Calculated properties

GaInAs2/Ga2AsSb (cation first, ε = +0% in Ga2AsSb); our DFT code (PBE) (remark: positive if it keeps its carrier in the second material); ΔE_v 0.319 eV; CB offset -0.254 eV
Al3GaP4/GaP (anion first, ε = +2.5% in GaP); VASP (LAK) (remark: positive if it keeps its carrier in the second material); ΔE_v 0.479 eV; CB offset -0.159 eV
AlIn3PAs3/AlGaAsSb (cation first, ε = +0.7% in AlGaAsSb); our DFT code (PBE) (remark: positive if it keeps its carrier in the second material); ΔE_v 0.433 eV; CB offset -0.207 eV
AlGaAs2/GaAs (anion first, ε = −1.3% in GaAs); VASP (LAK) (remark: positive if it keeps its carrier in the second material); ΔE_v 0.297 eV; CB offset 0.00873 eV